Within PBE, ScNiP [P-62m] is found to have a density ρ of 5.30 g/cm^3, a decomposition energy (negative if stable) of 41 meV per atom, an E_coh per atom of 5.30 eV per atom and a density of states at the Fermi level of 0.37 per eV per atom.
tetragonal strontium carbide (-1.5% axial strain in the [110] direction) was studied in HSE06@PBE, where its calculated smallest direct gap equals 3.679 eV.
Within VASP (PBEsol), MoSe2 with 50% WSe2, doped with 10^18 cm⁻³ As, grown at 1100 °C with anion share 0.1 is found to have a log10 of the hole concentration in cm⁻³ of 17.74, an acceptor ionisation energy of 0.0842 eV, a log₁₀ solid solubility (cm⁻³) of 19.92 and a supersaturation Δμ of -0.679 eV.
Within HSE06, BeHBO₃ [P2₁] is found to have a calculated direct band gap of 8.88 eV.
Li5Pt3Sb3 [R3m] was studied in r²SCAN, where its E_f equals -0.6 eV per atom.
Within HSE06, rock-salt lithium bromide [Fm-3m] (external pressure of 15 GPa) is found to have a calculated E_g of 6.9 eV. Measurements on LiBr (NaCl structure, Fm-3m) at ambient pressure find a band gap of 7.95 eV.
arsenic tritelluride [Pmn2₁] was studied in rev-vdW-DF2, where its magnetic moment per atom equals 0.0 Bohr magnetons per atom.
Within r²SCAN, CaCdPb [P-62m] is found to have an E_f of -0.5 eV per atom.